DFT results

Y3Fe2Si4 (C2/m) by r²SCAN (remark: metallic, and in good metals electrons carry most of the heat) -> B/G 1.49, compressional wave velocity 6.13 km/s, transverse sound velocity 3.64 km/s, mean sound speed 4.03 km/s, Debye temperature T_D 456 K, minimum lattice thermal conductivity 1.1 W m⁻¹ K⁻¹
La3Ag11 (Immm) by r²SCAN (remark: metallic, and in good metals electrons carry most of the heat) -> B/G 3.91, compressional wave velocity 3.47 km/s, transverse sound velocity 1.51 km/s, mean sound speed 1.71 km/s, Debye temperature T_D 181 K, minimum lattice thermal conductivity 0.46 W m⁻¹ K⁻¹
V4CoIr3 (I4/mmm) by r²SCAN (remark: metallic, and in good metals electrons carry most of the heat) -> B/G 2.20, compressional wave velocity 5.52 km/s, transverse sound velocity 2.94 km/s, mean sound speed 3.28 km/s, Debye temperature T_D 413 K, minimum lattice thermal conductivity 1.1 W m⁻¹ K⁻¹
monoclinic SrMg11Zn (C2/m, no. 12) by r²SCAN (remark: metallic, and in good metals electrons carry most of the heat) -> B/G 1.47, compressional wave velocity 5.63 km/s, transverse sound velocity 3.36 km/s, mean sound speed 3.72 km/s, Debye temperature T_D 385 K, minimum lattice thermal conductivity 0.83 W m⁻¹ K⁻¹
CoFeSb4O12 (Cmmm) by r2SCAN+U -> B/G 2.01, compressional wave velocity 7.15 km/s, transverse sound velocity 3.91 km/s, mean sound speed 4.36 km/s, Debye temperature T_D 577 K, minimum lattice thermal conductivity 1.6 W m⁻¹ K⁻¹
monoclinic Na3Fe(PO4)2 (C2/c, no. 15) by r2SCAN+U -> B/G 1.84, compressional wave velocity 6.65 km/s, transverse sound velocity 3.73 km/s, mean sound speed 4.15 km/s, Debye temperature T_D 551 K, minimum lattice thermal conductivity 1.6 W m⁻¹ K⁻¹
monoclinic LiYO2 (P21/c, no. 14) by r²SCAN -> B/G 2.22, compressional wave velocity 6.62 km/s, transverse sound velocity 3.51 km/s, mean sound speed 3.92 km/s, Debye temperature T_D 497 K, minimum lattice thermal conductivity 1.4 W m⁻¹ K⁻¹
trigonal Ti3NbGa2N2 (P3m1, no. 156) by r²SCAN (remark: metallic, and in good metals electrons carry most of the heat) -> B/G 1.58, compressional wave velocity 7.20 km/s, transverse sound velocity 4.22 km/s, mean sound speed 4.68 km/s, Debye temperature T_D 590 K, minimum lattice thermal conductivity 1.6 W m⁻¹ K⁻¹
hexagonal CaLa2Cu6 (P6/mmm, no. 191) by r²SCAN (remark: metallic, and in good metals electrons carry most of the heat) -> B/G 4.08, compressional wave velocity 3.74 km/s, transverse sound velocity 1.61 km/s, mean sound speed 1.82 km/s, Debye temperature T_D 198 K, minimum lattice thermal conductivity 0.52 W m⁻¹ K⁻¹
Ca2PdO4 (Pbam) by r²SCAN -> B/G 1.93, compressional wave velocity 6.66 km/s, transverse sound velocity 3.68 km/s, mean sound speed 4.10 km/s, Debye temperature T_D 528 K, minimum lattice thermal conductivity 1.5 W m⁻¹ K⁻¹
tetragonal Al2SbAs (P-4m2, no. 115) by r2SCAN+rVV10 -> B/G 1.76, compressional wave velocity 5.36 km/s, transverse sound velocity 3.05 km/s, mean sound speed 3.39 km/s, Debye temperature T_D 342 K, minimum lattice thermal conductivity 0.73 W m⁻¹ K⁻¹